Compound	Space group	Case	Method	Remark	Result
SrGeTeO6	P312	Al on Ge's site	HSE06	further charges may be stable	transition level above valence band (0/-1) 1.22 eV; transition level below conduction band (0/-1) 3.91 eV
Ba2LaTaO6	C2/m	H in an interstitial position	r²SCAN with HSE06 band edges	-	transition level above valence band (+1/-1) 3.80 eV; transition level below conduction band (+1/-1) 1.30 eV
Al–O glass (40 at.% Al and 60 at.% O)	-	holes trapped by the film itself, mean over sites	r2SCAN	the same calculation in HSE06 failed its lab check; a learned potential made the glass	transition level above valence band (+2/+1) -0.82 eV; transition level above valence band (+1/0) -0.13 eV; transition level above valence band (+2/0) -0.48 eV
Ba3Sb2O	Pbam	Sb vacancy, site 4h at 0.11 0.98 0.5	HSE06	further charges may be stable	transition level above valence band (+1/0) 0.85 eV; transition level below conduction band (+1/0) 0.11 eV
Ta–O glass (28.6 at.% Ta and 71.4 at.% O)	-	Ce incorporated on the Ta site, mean over sites	HSE06	this method failed its lab check; a learned potential made the glass	transition level above valence band (0/-1) 1.03 eV; transition level below conduction band (0/-1) 3.85 eV; transition level above valence band (-1/-2) 3.26 eV; transition level below conduction band (-1/-2) 1.62 eV
quartz-type GeO2	-	Al incorporated on the Ge sublattice	DD-RSH-CAM	-	transition level above valence band (0/-1) 3.52 eV; transition level below conduction band (0/-1) 5.04 eV
MgO	Fm-3m	O vacancy	DD-RSH-CAM	further charges may be stable	transition level above valence band (+2/+1) 3.93 eV; transition level below conduction band (+2/+1) 4.64 eV; transition level above valence band (+1/0) 5.19 eV; transition level below conduction band (+1/0) 3.38 eV
In–Ga–Zn–O glass (14.3 at.% In, 14.3 at.% Ga, 14.3 at.% Zn and 57.1 at.% O)	-	Ga vacancy, mean over sites	r2SCAN	the same calculation in HSE06 failed its lab check; a learned potential made the glass	transition level above valence band (-1/-2) 0.87 eV; transition level above valence band (-2/-3) 0.78 eV; transition level above valence band (-1/-3) 0.82 eV